DFT results

[rev-vdW-DF2] CrF₃MoN₃ [Cm, #8] (remark: another spin order may be lower): magnetic moment = 0.98 μB/formula unit
[optB88-vdW] CoRu₂ [Fm-3m, #225] (remark: another spin order may be lower): total magnetization per formula unit = 1.42 μB
[PBEsol+SOC] Al₂FeMn [I-4m2, #119]: net moment per formula unit = 4.51 μB
[DFT (r2SCAN)] Ni₈Sn [I4/mmm, #139]: total magnetic moment per formula unit = 4.12 μB
[DFT (r2SCAN)] sodium hexafluoroferrate(III) [P2₁/c, #14] (remark: the magnetic order is undecided): total magnetic moment = 0.00 μB per formula unit
[DFT (r2SCAN)] YIn6HfO12 [R-3]: total spin moment = 0.00 μB/formula unit
[DFT (r2SCAN)] PtAlSi [P4/nmm]: magnetic moment = 0.00 μB/formula unit
[DFT (r2SCAN)] chromium monogermanide [Amm2, #38]: magnetic moment = 0.00 μB/formula unit
[DFT (r2SCAN)] CuGdS₂ [P2₁/c, #14] (remark: the magnetic order is undecided): total moment μ_tot = 0.00 μB per formula unit
[DFT (PBE)] BCY [Cmcm, #63]: magnetic moment = 0.00 μB/formula unit
[hybrid DFT (HSE06)] CoFe₂ [P-3m1, #164]: magnetic moment per formula unit = 7.36 μB
[r2SCAN+U] Ba₄Co₂O₁₁P₂ [R-3m, #166]: net moment = 0.00 μB/formula unit
[r2SCAN+U] Mn5H2F8 [I41md]: net moment per formula unit = 0.00 μB
[DFT (PBE)] BaCrNbO₆Pb [F-43m, #216] (remark: another spin order may be lower): total spin moment = 3.0 μB/formula unit
[DFT (PBE)] NaCuF4 [P21/c]: total magnetic moment = 0.00 μB per formula unit
[r2SCAN+rVV10] Rb2SnAs2 [Ibam]: magnetic moment = 0.00 μB per formula unit
[hybrid DFT (HSE06)] B1 aluminum nitride: magnetic moment = 0.00 μB/formula unit
[optB86b-vdW] VFeSb [P63/mmc] (remark: doubtful): total spin moment per formula unit = 0.45 μB
[r2SCAN+rVV10] BeS₄Zn₃ [I-42m, #121]: total moment μ_tot = 0.00 μB per formula unit
[HSE06+D3] BrCl₁₅Mn₁₆O₄₈ [Pm, #6]: total spin moment = 0.00 μB per formula unit
[r2SCAN+rVV10] Br₂Cs₂I₄Ti [I4/mmm, #139]: magnetic moment = 0.00 μB/formula unit
[hybrid DFT (HSE06)] Co₅Ta [C2/m, #12] (remark: another spin order may be lower): total magnetization per formula unit = 8.43 μB
[r2SCAN+rVV10] Br₈CaNa₂Pu [P2/m, #10]: total moment μ_tot = 4.00 μB per formula unit
[rev-vdW-DF2] As₂GaNaRb₂ [Pccm, #49]: magnetic moment = 0.00 μB per formula unit